r2SCAN+rVV10 gives Cs2CaSn2S4 (C2/m) an average electron effective mass of 0.52 m_0.
DFT (PBEsol) gives CuNaClI (P3m1) an average electron effective mass of 0.23 m_0.
r2SCAN, without spin-orbit coupling, over all directions predicts that MgCu₂SiSeS₃ (Pmn2₁) has an average electron effective mass of 0.27 m_0.
r2SCAN+rVV10 gives C₄H₈Cl₂O₂Sn (P2₁/c) an average electron effective mass of 1.30 m_0.
r2SCAN+rVV10 gives ScY₂Rb₃S₆ (C2/m) an average electron effective mass of 0.64 m_0.
mBEEF gives SnB₂O₃F₂ (P31m) an average electron effective mass of 1.16 m_0.
HSE06 hybrid DFT gives Mo₂AgScO₈ (P3̄m1) (remark: doubtful) an average electron effective mass of 1.32 m_0.
HISS gives a 2D slab of Al₂Mg₂Se₃Te₂ (P3̄m1) (1-layer) an average electron effective mass of 0.25 m_0.
r2SCAN meta-GGA predicts that AcFeN3 (C2/m) has an average electron effective mass of 2.70 m_0.
r2SCAN+U+rVV10 predicts that beta-TiCl₃ (P6₃/mcm) has an average electron effective mass of 9.00 m_0.
r2SCAN+rVV10 predicts that Zn₅HgSe₆ (P3m1) has an average electron effective mass of 0.10 m_0.
v2-sregTM predicts that CaMgAgAlS4 (I-4) has an average electron effective mass of 0.28 m_0.
r2SCAN meta-GGA predicts that RuO(PO4) (C2/c) has an average electron effective mass of 1.70 m_0.
SOGGA predicts that ordered CoPTe₀.₇₅Se₀.₂₅ (Pc) (remark: doubtful: the gap is so narrow that the bands may be inverted) has an average electron effective mass of 1.44 m_0.
r2SCAN meta-GGA predicts that Nb₂CaO₆ (P3̄1m) has an average electron effective mass of 6.30 m_0.
r2SCAN meta-GGA predicts that PtZnNa₂O₄ (P2/m) has an average electron effective mass of 0.95 m_0.